Calculations on AlGa₂YN₄ (Pm, #6) with LDA yield a cell volume (Z = 1) of 99.39 Å³. With PET-OMAD-S (machine-learned potential), we obtain for BaMg2Bi2 (C2/m) a volume of the conventional unit cell of 333.8 Å³ and a number of formula units Z of 2. With r2SCAN, we obtain for Pd16CdSi15 (Cm) a unit-cell volume of 957.4 Å³ and a number of atoms in the cell of 64. With r2SCAN, we obtain for HfCo2ZnGe2 (P-3m1) a volume of the unit cell of 83.92 Å³ and a number of formula units Z of 1. Calculations on Si2GeC2 (Cm) with PET-OMat-S (machine-learned potential) yield a unit cell volume (20 atoms) of 250.0 Å³. Calculations on La3YIr2 (R-3m) with r2SCAN yield a cell volume V (hexagonal axes) of 1131 Å³, a number of formula units Z of 6 and a volume per atom of 31.42 Å³. With PET-OMat-S (machine-learned potential), we obtain for Ni₂Cu₂ScLa (P3̄m1, #164) a conventional cell volume of 105.0 Å³, a number of atoms in the cell of 6 and a volume per atom of 17.50 Å³. Calculations on LaHI2 (P63/mmc) with HSE06+D3 yield a unit cell volume of 224.6 Å³, a number of formula units Z of 2 and a volume per atom of 28.07 Å³. Calculations on divanadium phosphide (V₂P) (Pnma, #62) with PET-OMat-S (machine-learned potential) yield a conventional cell volume of 152.9 Å³ and a number of formula units Z of 4. Calculations on CsNBr (P3̄m1, #164) with r²SCAN+rVV10 yield a cell volume (6 atoms) of 234.6 Å³. Calculations on GaLi₂ (P6̄2m, #189) with LDA yield a unit cell volume of 132.8 Å³ and a number of atoms in the cell of 9. Calculations on ScRbI₄O₁₂ (C2, #5) with MACE-MPA-0 (machine-learned potential) yield a cell volume of 692.0 Å³ and a number of formula units Z of 2.